DFT results

compound, space group, functional, remark, result
TlCuO2, #194, GGA-PBEsol, -, volume of the conventional unit cell (8 atoms) 122.3 Å³
Ti2TaVSi8, C222, GGA-PBEsol, -, conventional cell volume 327.5 Å³; number of atoms in the cell 24
CaTiSiGeO7, #1, GGA-PBEsol, -, cell volume 131.5 Å³; number of formula units Z 1
BaPtIn4, #63, r²SCAN, -, cell volume (24 atoms) 622.3 Å³; volume per atom 25.93 Å³
kingstonite (Rh3S4), -, r²SCAN, -, conventional cell volume (42 atoms) 671.2 Å³
KMgZr2F11, #1, r²SCAN, -, volume of the conventional unit cell 209.2 Å³; number of formula units Z 1
Ni2PI, #156, MACE-MPA-0 (machine-learned potential), doubtful: it relaxed to a cell whose proportions differ from the given one's by over 8%, unit cell volume (Z = 1) 90.06 Å³; volume per atom 22.51 Å³
LiTiRuBi, F-43m, DFT-LDA, -, unit cell volume (16 atoms) 246.8 Å³
NaLiBaSn, #216, r²SCAN, -, unit cell volume 450.9 Å³; number of formula units Z 4; volume per atom 28.18 Å³
SnS, #64, DFT-LDA, -, volume of the unit cell (Z = 8) 376.3 Å³
BaMn2Bi2, #11, r²SCAN, not the ground state, conventional cell volume (10 atoms) 298.5 Å³; volume per atom 29.85 Å³
ZrCu2Ga2, I4/mmm, HSE, -, unit cell volume 156.2 Å³; number of atoms in the cell 10; volume per atom 15.62 Å³
VMo3Cu4Al4, #107, r²SCAN, -, conventional cell volume 332.8 Å³; number of formula units Z 2
orthorhombic LuMnO3, -, r2SCAN+U, -, conventional cell volume 220.2 Å³; number of formula units Z 4
CsK4F5, C2/m, r²SCAN, -, unit-cell volume 408.5 Å³; number of atoms in the cell 20
Cs2NaInF6, Fm-3m, r2SCAN0, -, volume of the conventional unit cell 693.2 Å³; number of formula units Z 4; volume per atom 17.33 Å³
ZnSiO3, #8, r²SCAN, -, cell volume V (Z = 4) 204.6 Å³
CuAu-I ordered InGaAs2, -, vdW-DF2, -, cell volume V (4 atoms) 117.5 Å³; volume per atom 29.39 Å³
wurtzite InP, #186, DFT-LDA, -, unit cell volume (Z = 2) 99.55 Å³
TlAsSe2, P21/c, r2SCAN+rVV10, -, cell volume V 1757 Å³; number of atoms in the cell 64
K9Rh2O9, #12, r²SCAN, -, cell volume (Z = 2) 733.6 Å³; volume per atom 18.34 Å³
NbRuRhPd, #47, r²SCAN, -, volume of the unit cell (Z = 1) 58.68 Å³
CoFeP2O7, P1, r2SCAN+U, -, volume of the unit cell 121.0 Å³; number of atoms in the cell 11
rutile NbO2, P42/mnm, MACE-MPA-0 (machine-learned potential), -, unit cell volume 73.37 Å³; number of atoms in the cell 6
ZrTi5, Cmmm, r²SCAN, -, conventional cell volume (12 atoms) 220.6 Å³
LiLa2CuO2Te2, #115, rMS-RPBEl, -, unit cell volume 168.5 Å³; number of atoms in the cell 8
L12 TiRh3, -, LAK, -, cell volume V (Z = 1) 58.52 Å³
FeRh4AuGa2, #123, r²SCAN, -, cell volume V (Z = 1) 113.2 Å³
IrCu, #12, r2SCAN+SOC, -, unit cell volume 157.5 Å³; number of atoms in the cell 12
KSrBi, #216, GGA-PBEsol, -, volume of the conventional unit cell (12 atoms) 522.8 Å³
lisitsynite (KSi2BO6), -, r²SCAN, -, cell volume (Z = 4) 489.6 Å³
1T-Lu2CCl2, P-3m1, r2SCAN+D3(BJ), -, volume of the unit cell 101.1 Å³; number of atoms in the cell 5